DFT results

Within BEEF-vdW, tetragonal scheelite BiVO₄ is found to have a cell volume of 319.0 Å³ and a number of atoms in the cell of 24.
Within r²SCAN+D3(BJ), Zr₄Ni₃PdBi₄ (space group Fmm2) is found to have a cell volume of 1079 Å³ and a number of atoms in the cell of 48.